Computed values

When Cr3PdPt12 in No. 123 is calculated with DFT-r2SCAN, the ΔE_hull is 0.0 meV atom⁻¹, the energy of cohesion is 5.44 eV/atom, the DOS at the Fermi level is 1.26 per eV per atom, the bare Sommerfeld coefficient is 47.5 mJ/(mol K²), the mass density is 18.1 g/cm³ and the spin-orbit-corrected formation energy per atom is -0.258 eV/atom.
When CrZn4 in I4/m is calculated with DFT-r2SCAN, the ΔE_hull is 96 meV atom⁻¹, the energy of cohesion is 1.85 eV/atom, the DOS at the Fermi level is 0.27 per eV per atom, the bare Sommerfeld coefficient is 3.20 mJ/(mol K²) and the mass density is 7.25 g/cm³.
When BaAg5 in No. 216 is calculated with DFT-r2SCAN, the ΔE_hull is 64 meV atom⁻¹, the energy of cohesion is 2.83 eV/atom, the DOS at the Fermi level is 0.66 per eV per atom, the bare Sommerfeld coefficient is 9.30 mJ/(mol K²) and the mass density is 8.54 g/cm³.
When PrFeSi in No. 129 is calculated with DFT-r2SCAN, the ΔE_hull is 70 meV atom⁻¹, the DOS at the Fermi level is 0.68 per eV per atom, the bare Sommerfeld coefficient is 4.83 mJ/(mol K²), the mass density is 6.20 g/cm³ and the net magnetic moment excluding 4f moments is 0.00 μB per formula unit.
When TaFe4Zn in No. 216 is calculated with DFT-r2SCAN, the ΔE_hull is 66 meV atom⁻¹, the energy of cohesion is 4.68 eV/atom, the DOS at the Fermi level is 0.45 per eV per atom, the bare Sommerfeld coefficient is 6.36 mJ/(mol K²), the mass density is 10.22 g/cm³ and the spin-orbit-corrected formation energy per atom is 0.004 eV/atom.
We ran DFT-r2SCAN on MnPd2Zn in No. 123 and found that its ΔE_hull is 30 meV atom⁻¹, its energy of cohesion is 3.77 eV/atom, its DOS at the Fermi level is 0.24 per eV per atom, its bare Sommerfeld coefficient is 2.28 mJ/(mol K²) and its mass density is 9.55 g/cm³.
We ran r²SCAN+rVV10 on Y2ScTe2 in No. 127 and found that its ΔE_hull is 111 meV atom⁻¹, its energy of cohesion is 4.74 eV/atom, its DOS at the Fermi level is 0.60 per eV per atom, its bare Sommerfeld coefficient is 7.10 mJ/(mol K²), its mass density is 6.02 g/cm³ and its spin-orbit-corrected formation energy per atom is -1.147 eV/atom.
When Ti10MnSb5 in No. 97 is calculated with DFT-r2SCAN, the ΔE_hull is 0.0 meV atom⁻¹, the energy of cohesion is 4.46 eV/atom, the DOS at the Fermi level is 0.73 per eV per atom, the bare Sommerfeld coefficient is 27.4 mJ/(mol K²), the mass density is 6.55 g/cm³ and the spin-orbit-corrected formation energy per atom is -0.530 eV/atom.